DFT results

Task: estimate the r²SCAN+U result for MnVO(PO4) (space group P-1).
Answer: net magnetic moment 0.00 μB per formula unit

Task: estimate the r²SCAN+D3 result for GdAs23Te12Se24 (space group No. 8) (remark: the magnetic order is undecided).
Answer: magnetic moment 7.00 μB/formula unit

Task: estimate the r2SCAN result for VIr3Ga2 (space group P4/mmm).
Answer: net magnetisation 0.00 μB per formula unit

Task: estimate the HSE06 result for barium iridium oxide (BaIrO4) (space group No. 15) (remark: another spin order may be lower).
Answer: total spin moment 1.00 μB/formula unit

Q: What does PBEsol give for Co2Cu5Ni5 intermetallic (space group No. 12) (remark: another spin order may be lower)?
A: The net magnetisation is 5.44 μB per formula unit.

Q: What does r2SCAN give for LaNi3CuZn intermetallic (space group No. 10)?
A: The total magnetization per formula unit is 0.00 μ_B.

Task: estimate the HSEsol result for Cu3Au-type Ni3Pt (remark: doubtful: the run may have ended in a false, metastable or unconverged electronic or spin state).
Answer: total spin moment per formula unit 3.13 μB

Q: What does r2SCAN give for LiReSn4 intermetallic (space group No. 140)?
A: The total magnetization per formula unit is 0.00 μ_B.